Simulation summary

GGA-PBEsol run on In2Ga3AlAs6 [P1], C2 order with 43% unlike pairs finished: calculated band gap = 0.26 eV
HSE run on beta-SnSe [Cmcm, no. 63] finished: calculated band gap = 0.52 eV [experiment: SnSe (phase not stated): band gap 0.9 eV (indirect, bulk)]
HSE run on C9H6N2O5 [P-1, no. 2] finished: calculated band gap = 2.92 eV
r2SCAN+rVV10 run on LaThN [P4/nmm] finished: calculated band gap = 0.00 eV
HSE run on K2Sc2TeS6 [C2/m, no. 12] finished: calculated band gap = 2.93 eV
HSE run on Rb3LaU2Te6 [C2/m, no. 12] finished: calculated band gap = 1.42 eV
HSE12+SOC run on CdAl2 [Fm-3m, no. 225] finished: calculated band gap = 0.00 eV
HSE run on H2Ba2SOI2 [Cm, no. 8], lattice fixed to that of H2Pb2SOI2 finished: calculated band gap = 3.61 eV